Computed values

At the DFT (PBEsol) level, La3AlO [Pm-3m] shows a logarithmic average phonon frequency ω_log of 13.5 meV and a product λ⟨ω²⟩ of EPC constant and mean square phonon frequency of 97 meV².
At the DFT (PBEsol) level, LiScRuGe [F-43m] shows a logarithmic average phonon frequency ω_log of 16.1 meV, a λ_L (clean limit) of 53 nm, a superconducting coherence length in the clean limit of 100 nm, a relative spread of the superconducting gap Δ_k across the Fermi surface of 21 % and a product λ⟨ω²⟩ of EPC constant and mean square phonon frequency of 256 meV².
At the DFT (PBEsol) level, TaNbB4 [P6/mmm] shows a logarithmic average phonon frequency ω_log of 28.8 meV, a λ_L (clean limit) of 30 nm, a superconducting coherence length in the clean limit of 73 nm, a relative spread of the superconducting gap Δ_k across the Fermi surface of 48 % and a product λ⟨ω²⟩ of EPC constant and mean square phonon frequency of 1486 meV².
According to DFT (PBEsol), SrCuGe3 [I4mm] has a logarithmic average phonon frequency ω_log of 13.1 meV, a λ_L (clean limit) of 44 nm, a superconducting coherence length in the clean limit of 5918 nm and a product λ⟨ω²⟩ of EPC constant and mean square phonon frequency of 97 meV².
At the DFT (PBEsol) level, Ba2CdBi [Fm-3m] shows a logarithmic average phonon frequency ω_log of 5.5 meV, a λ_L (clean limit) of 78 nm, a superconducting coherence length in the clean limit of 91 nm, a relative spread of the superconducting gap Δ_k across the Fermi surface of 25 % and a product λ⟨ω²⟩ of EPC constant and mean square phonon frequency of 40 meV².
According to DFT (PBEsol), HfBeB [Pmmm] has a logarithmic average phonon frequency ω_log of 31.2 meV, a λ_L (clean limit) of 44 nm, a superconducting coherence length in the clean limit of 382 nm, a relative spread of the superconducting gap Δ_k across the Fermi surface of 44 % and a product λ⟨ω²⟩ of EPC constant and mean square phonon frequency of 1085 meV².
According to DFT (PBEsol), CaPtSi3 [I4mm] has a logarithmic average phonon frequency ω_log of 20.0 meV, a λ_L (clean limit) of 50 nm, a superconducting coherence length in the clean limit of 757 nm and a product λ⟨ω²⟩ of EPC constant and mean square phonon frequency of 337 meV².
At the DFT (PBEsol) level, Zr2MoAu [P4/mmm] shows a logarithmic average phonon frequency ω_log of 13.0 meV, a λ_L (clean limit) of 52 nm, a superconducting coherence length in the clean limit of 255 nm, a relative spread of the superconducting gap Δ_k across the Fermi surface of 68 % and a product λ⟨ω²⟩ of EPC constant and mean square phonon frequency of 154 meV².
According to DFT (PBEsol), Nb6PbSb [Pm-3] has a logarithmic average phonon frequency ω_log of 17.3 meV, a λ_L (clean limit) of 89 nm, a superconducting coherence length in the clean limit of 13 nm, a relative spread of the superconducting gap Δ_k across the Fermi surface of 32 % and a product λ⟨ω²⟩ of EPC constant and mean square phonon frequency of 381 meV².
At the DFT (PBEsol) level, LaAgCd [P-62m] shows a logarithmic average phonon frequency ω_log of 8.7 meV, a λ_L (clean limit) of 75 nm, a superconducting coherence length in the clean limit of 125 nm, a relative spread of the superconducting gap Δ_k across the Fermi surface of 35 % and a product λ⟨ω²⟩ of EPC constant and mean square phonon frequency of 67 meV².
At the DFT (PBEsol) level, Rb4BaSrAg2 [R3m] shows a logarithmic average phonon frequency ω_log of 5.2 meV and a product λ⟨ω²⟩ of EPC constant and mean square phonon frequency of 8 meV².
According to DFT (PBEsol), Ra2Pt [P63mc] has a logarithmic average phonon frequency ω_log of 5.2 meV and a product λ⟨ω²⟩ of EPC constant and mean square phonon frequency of 6 meV².
At the DFT (PBEsol) level, La4Lu [Immm] shows a logarithmic average phonon frequency ω_log of 7.0 meV, a λ_L (clean limit) of 79 nm, a superconducting coherence length in the clean limit of 20 nm, a relative spread of the superconducting gap Δ_k across the Fermi surface of 20 % and a product λ⟨ω²⟩ of EPC constant and mean square phonon frequency of 79 meV².
According to DFT (PBEsol), MgNi2Sn [Fm-3m] has a logarithmic average phonon frequency ω_log of 12.9 meV and a product λ⟨ω²⟩ of EPC constant and mean square phonon frequency of 76 meV².
According to DFT (PBEsol), La2RhPtP2 [P-6m2] has a logarithmic average phonon frequency ω_log of 12.7 meV, a λ_L (clean limit) of 73 nm, a superconducting coherence length in the clean limit of 618 nm and a product λ⟨ω²⟩ of EPC constant and mean square phonon frequency of 149 meV².
According to DFT (PBEsol), LiZnSi [F-43m] has a logarithmic average phonon frequency ω_log of 18.7 meV, a λ_L (clean limit) of 35 nm, a superconducting coherence length in the clean limit of 809 nm, a relative spread of the superconducting gap Δ_k across the Fermi surface of 18 % and a product λ⟨ω²⟩ of EPC constant and mean square phonon frequency of 324 meV².
At the DFT (PBEsol) level, Sc3AlB [Pm-3m] shows a logarithmic average phonon frequency ω_log of 21.5 meV, a λ_L (clean limit) of 104 nm, a superconducting coherence length in the clean limit of 20 nm, a relative spread of the superconducting gap Δ_k across the Fermi surface of 51 % and a product λ⟨ω²⟩ of EPC constant and mean square phonon frequency of 683 meV².
At the DFT (PBEsol) level, Zr2Ga [I4/mcm] shows a logarithmic average phonon frequency ω_log of 14.8 meV, a λ_L (clean limit) of 61 nm, a superconducting coherence length in the clean limit of 210 nm, a relative spread of the superconducting gap Δ_k across the Fermi surface of 48 % and a product λ⟨ω²⟩ of EPC constant and mean square phonon frequency of 146 meV².